When Cu2HfO4 (P21) is calculated with r²SCAN, the volume is 10.8 Å³ per atom.
When Cs2NaUBr6 (Fm-3m) is calculated with r2SCAN+U, the volume is 38.6 Å³ per atom.
We ran PET-OMat-S (machine-learned potential) on trigonal Mn6O (P-31m) (remark: doubtful: it relaxed to a cell whose proportions differ from the given one's by over 8%) and found that its volume is 17.0 Å³ per atom.
When monoclinic Ag3SnSb (P21/m) is calculated with r²SCAN, the volume is 21.5 Å³ per atom.